Task: estimate the DFT (r2SCAN) result for KNaSn$_4$As$_4$ (potassium sodium tin arsenide) in P$\bar{6}$m2.
Answer: unit cell volume (10 atoms) 274.0 Å³

Q: What does DFT (r2SCAN) give for Mn$_3$GaVSe$_8$ (manganese gallium vanadium selenide) in R3m?
A: The unit cell volume (hexagonal axes) is 870.1 Å³ and the number of formula units Z is 3.

Q: What does rVV10 give for AuPS$_2$ in Cm?
A: The unit cell volume is 180.3 Å³ and the number of atoms in the cell is 8.

Task: estimate the DFT (r2SCAN) result for Nb$_2$NiSi$_2$ (niobium nickel silicide) in P4/mbm.
Answer: unit cell volume 143.2 Å³ and number of formula units Z 2

Task: estimate the r2SCAN+D3(BJ) result for Zn$_4$Hg$_2$Se$_3$Te$_3$ in P3m1.
Answer: unit cell volume 327.3 Å³, number of atoms in the cell 12 and volume per atom 27.28 Å³

Q: What does hybrid DFT (HSE06) give for NaAgGa$_2$Te$_4$ (sodium silver gallium telluride) in I$\bar{4}$2m?
A: The unit cell volume is 518.1 Å³ and the number of formula units Z is 2.

Q: What does DFT (r2SCAN) give for intermetallic Mn$_2$Rh in I4/mmm?
A: The unit cell volume is 85.20 Å³ and the number of formula units Z is 2.

Task: estimate the DFT (PBEsol) result for MgLu2Ga in Fm-3m.
Answer: unit cell volume (16 atoms) 349.7 Å³